Formula	Space group	Functional	Result
Zr3PtS2Se6	No. 10	HSE06+D3	volume of the unit cell (Z = 1) 289.9 Å³; volume per atom 24.16 Å³
Ga2Al2N3As	No. 25	DFT-HSE06	volume of the unit cell 105.9 Å³; number of formula units Z 1
zinc aluminum telluride (ZnAl2Te4)	No. 82	PET-MAD-S 1.6 (machine-learned potential)	volume of the unit cell 433.6 Å³; number of formula units Z 2; volume per atom 30.97 Å³
MgCdBr4	R-3m	r2SCAN+rVV10	volume of the unit cell (hexagonal axes, 18 atoms) 498.6 Å³; volume per atom 27.70 Å³
Pb3Tb14Se24	C2	r2SCAN+rVV10	volume of the unit cell (82 atoms) 2007 Å³
MgCd2SSe2	No. 71	DFT-PBEsol	volume of the unit cell (12 atoms) 250.6 Å³
niobium disilicide (NbSi2)	No. 63	MACE-MPA-0 (machine-learned potential)	volume of the unit cell 178.5 Å³; number of formula units Z 4
K2TaBiO6 (potassium tantalum bismuth oxide)	No. 225	MS1	volume of the unit cell (40 atoms) 551.5 Å³
Zn8SeTe7	No. 111	DFT-r2SCAN	volume of the unit cell 444.7 Å³; number of atoms in the cell 16
CaNiRuSi2 (calcium nickel ruthenium silicide)	No. 119	DFT-PBEsol	volume of the unit cell 156.3 Å³; number of formula units Z 2
BaSrSeS	No. 160	r2SCAN+rVV10	volume of the unit cell (hexagonal axes) 377.8 Å³; number of formula units Z 3
LaFe2Ge2 (lanthanum iron germanide)	No. 139	HSE12	volume of the unit cell 169.9 Å³; number of atoms in the cell 10
Hf2Ti2As	P-3m1	DFT-r2SCAN	volume of the unit cell 99.07 Å³; number of atoms in the cell 5
Au2Ga2TeSe3	No. 5	DFT-r2SCAN	volume of the unit cell 411.7 Å³; number of formula units Z 2
AuS2	Pa-3	DFT-PBEsol	volume of the unit cell (Z = 4) 227.3 Å³
Zn2SSe	I-42d	DFT-r2SCAN	volume of the unit cell 337.1 Å³; number of formula units Z 4
In2BiSbO8	No. 71	DFT-r2SCAN	volume of the unit cell (24 atoms) 308.7 Å³
Ga2AlAsP2	C2221	rev-vdW-DF2	volume of the unit cell 521.1 Å³; number of formula units Z 4; volume per atom 21.71 Å³
Na2GeO2	No. 15	DFT-PBEsol	volume of the unit cell (20 atoms) 335.4 Å³
YPt4Al	P63mc	DFT-r2SCAN	volume of the unit cell 203.0 Å³; number of formula units Z 2
Mg9Fe3Al8Si12O48	No. 1	r2SCAN+U	volume of the unit cell 754.4 Å³; number of atoms in the cell 80
FrRb2Ag3As2	R-3m	DFT-r2SCAN	volume of the unit cell (hexagonal axes, Z = 3) 750.4 Å³; volume per atom 31.27 Å³
NbW	Pm-3m	rMS-RPBEl	volume of the unit cell 33.38 Å³; number of atoms in the cell 2
WNbZrSnS8	No. 2	SG4	volume of the unit cell 255.2 Å³; number of formula units Z 1